Calculated properties

With r²SCAN, we obtain for CaZnGe (#194) a cell volume V of 129.7 Å³ and a number of formula units Z of 2.
With r²SCAN, we obtain for Rb2AgTlF6 (#225) a cell volume (Z = 4) of 737.3 Å³.
Calculations on HfTeS (C2/m) with r2SCAN+rVV10 yield a volume of the unit cell (12 atoms) of 335.9 Å³.
Calculations on molybdenum nickel boride (#71) with GGA-PBEsol yield a conventional cell volume of 100.9 Å³ and a number of atoms in the cell of 10.